{"compound": "Sc₆OsSi", "space_group": "Pm-3", "method": "r2SCAN", "total magnetic moment per formula unit [μB]": 3.98}
{"compound": "Ag₂CdSiS₄", "space_group": "I-42m", "method": "r2SCAN+rVV10", "total magnetic moment per formula unit [μB]": 0.00}
{"compound": "CoHf(BO₃)₂", "space_group": "R-3", "method": "PBE", "total magnetic moment per formula unit [μB]": 0.00}
{"compound": "VReN₃", "space_group": "Cmcm", "method": "r2SCAN", "total magnetic moment per formula unit [μB]": 1.0}
{"compound": "Ce₇Ni₂O₁₆", "space_group": "Cmmm", "method": "r2SCAN+U", "total magnetic moment per formula unit [μB]": 0.00}
{"compound": "Ba₃Sn₃N₄", "space_group": "C2/m", "method": "r2SCAN", "total magnetic moment per formula unit [μB]": 0.00}
{"compound": "Nb₂Mo₂O₁₁", "space_group": "R-3m", "method": "r2SCAN", "total magnetic moment per formula unit [μB]": 0.00}
{"compound": "Pt2BiSb", "space_group": "P-6m2", "method": "r2SCAN+rVV10", "total magnetic moment per formula unit [μB]": 0.00}
{"compound": "InSbSe2", "space_group": "R-3m", "method": "r2SCAN+rVV10", "total magnetic moment per formula unit [μB]": 0.00}
{"compound": "CsCl-type CoGa", "method": "r2SCAN", "total magnetic moment per formula unit [μB]": 0.00}
{"compound": "FeCo₃", "space_group": "C2/m", "method": "r2SCAN", "total magnetic moment per formula unit [μB]": 8.13}
{"compound": "K₂SrV₂O₇", "space_group": "I4/mmm", "method": "PBE+U", "total magnetic moment per formula unit [μB]": 0.00}
{"compound": "InSn2Te3", "space_group": "P-3m1", "method": "r2SCAN+rVV10", "total magnetic moment per formula unit [μB]": 0.00}
{"compound": "Ni2In-type Mn₂Sn", "method": "RPBE", "remark": "other calculations of this phase find no net moment", "total magnetic moment per formula unit [μB]": 6.04}
{"compound": "Mn₃CuN", "space_group": "P-4m2", "method": "PBEsol", "total magnetic moment per formula unit [μB]": 0.00}
{"compound": "Sr3Fe2MoO9", "space_group": "P-3m1", "method": "r2SCAN+U", "total magnetic moment per formula unit [μB]": 0.00}